r²SCAN run on CaYIr3Zn (space group R3m) finished: ΔHf = -0.65 eV per atom
r²SCAN run on ScGaAs2 (space group Pmc21) finished: ΔHf = -0.70 eV per atom
OFR2 run on intermetallic TiHfZr2 (space group Cmmm, orthorhombic) (remark: doubtful: it includes the strain energy of another functional's geometry) finished: ΔHf = 0.10 eV per atom
mBEEF run on Mg2STe (space group R3m, rhombohedral) finished: ΔHf = -1.26 eV per atom
r2SCAN+rVV10 run on intermetallic LaRhZn (space group Pnma, orthorhombic) finished: ΔHf = -0.68 eV per atom
r2SCAN+rVV10 run on PNO5 (space group I-4, tetragonal) finished: ΔHf = -1.13 eV per atom
rev-vdW-DF2 run on lutetium scandium fluoride Lu2ScF9 (space group R-3, rhombohedral) finished: ΔHf = -4.02 eV per atom
r2SCAN+rVV10 run on Fr2CdBr2Cl2 (space group I4/mmm, tetragonal) finished: ΔHf = -1.81 eV per atom
r²SCAN run on intermetallic V4AuGa (space group Cmmm, orthorhombic) finished: ΔHf = -0.09 eV per atom
r2SCAN+rVV10 run on potassium holmium yttrium telluride K2HoYTe4 (space group P2/m, monoclinic) finished: ΔHf = -1.66 eV per atom
r2SCAN+U run on calcium nickel oxide Ca2Ni9O13 (space group C2/m, monoclinic) finished: ΔHf = -1.44 eV per atom
r²SCAN run on HfSiSe (space group P4/nmm, tetragonal) finished: ΔHf = -1.11 eV per atom
r²SCAN run on Ti4CN3 (space group R-3m, rhombohedral) finished: ΔHf = -1.72 eV per atom
r²SCAN run on intermetallic Sr2PdAu3Al4 (space group P-4m2, tetragonal) finished: ΔHf = -0.72 eV per atom
r2SCAN+rVV10 run on C18H10Cl2N2 (space group P2_1/c, monoclinic) finished: ΔHf = -0.03 eV per atom
r2SCAN+rVV10 run on GeHf4S7Se3 (space group P3m1, trigonal) finished: ΔHf = -1.48 eV per atom